Computed values

At the PET-OMAD-S (machine-learned potential) level, Sc3Zr (space group P4/mmm) shows a lowest zone-center optical phonon frequency (negative if imaginary) of 108.9 cm-1, an average linear CTE at 300 K of 17.59 10⁻⁶/K, an overall Grueneisen parameter (T = 300 K) of 1.758, a CP(T = 300 K) of 98.52 J/(mol K) and an entropy S at T = 298.15 K of 146.24 J/(mol K).
According to r²SCAN, Ti5Sn2Sb (space group Pbam) has an energy above the hull (EAH) of 90 meV/atom, a cohesive energy (E_coh) of 4.43 eV per atom, a N(EF) of 0.61 per eV per atom, a γ_bare of 11.60 mJ/(mol K²), a theoretical density of 6.64 g/cm^3 and a formation energy E_f calculated with spin–orbit coupling (SOC) of -0.369 eV per atom.
According to PBEsol+DMFT, NbRhSb (1 1 0) (space group F-43m) (4.3 Å film) has an electronic heat capacity coefficient of 15.708 mJ/(mol K²).
According to r2SCAN+rVV10, Ba6Pt2IBr3 (space group C2/m) has an energy above the hull (EAH) of 23 meV/atom, a cohesive energy (E_coh) of 4.17 eV per atom, a N(EF) of 0.41 per eV per atom, a γ_bare of 11.4 mJ/(mol K²), a theoretical density of 5.86 g/cm^3 and a formation energy E_f calculated with spin–orbit coupling (SOC) of -1.524 eV per atom.
According to PBEsol+DMFT, Ti2VSSe5 (space group P3m1) (on the lattice of Hf2VSSe5) has an electronic heat capacity coefficient of 65.574 mJ/(mol K²).
At the r2SCAN+rVV10 level, Ba6PS2At3 (space group C2/m) shows an energy above the hull (EAH) of 0.0 meV/atom, a N(EF) of 0.45 per eV per atom, a γ_bare of 12.8 mJ/(mol K²), a theoretical density of 5.53 g/cm^3 and a formation energy E_f calculated with spin–orbit coupling (SOC) of -1.781 eV per atom.
According to r²SCAN, RaAg6Se4 (space group I4/mmm) has an energy above the hull (EAH) of 34 meV/atom, a cohesive energy (E_coh) of 3.12 eV per atom, a N(EF) of 0.011 per eV per atom, a γ_bare of 0.3 mJ/(mol K²), a theoretical density of 7.57 g/cm^3 and a formation energy E_f calculated with spin–orbit coupling (SOC) of -0.497 eV per atom.
According to PBEsol+DMFT, YMn2Si (space group R3m) has an electronic heat capacity coefficient of 12.936 mJ/(mol K²).
At the r²SCAN level, Y3AgSiS7 (space group P63) shows a S_vib(50 K) of 31 J/(mol K), a S_vib(100 K) of 108 J/(mol K), a S_vib(200 K) of 247 J/(mol K), a S_vib(298 K) of 349 J/(mol K), a S_vib(600 K) of 546 J/(mol K) and a S_vib(1000 K) of 696 J/(mol K).
According to r2SCAN+rVV10, Sr3Au4Sb2 (space group C2/m) has an energy above the hull (EAH) of 33 meV/atom, a cohesive energy (E_coh) of 3.85 eV per atom, a N(EF) of 0.23 per eV per atom, a γ_bare of 4.86 mJ/(mol K²), a theoretical density of 8.95 g/cm^3 and a formation energy E_f calculated with spin–orbit coupling (SOC) of -0.885 eV per atom.
At the r²SCAN level, MoCo2Zn (space group P4/mmm) shows an energy above the hull (EAH) of 72 meV/atom, a cohesive energy (E_coh) of 4.10 eV per atom, a N(EF) of 0.47 per eV per atom, a γ_bare of 4.44 mJ/(mol K²) and a theoretical density of 9.19 g/cm^3.
At the PBEsol+DMFT level, Co4SiGe (space group Pmn21) (on the lattice of Ru4SiGe) shows an electronic heat capacity coefficient of 58.866 mJ/(mol K²).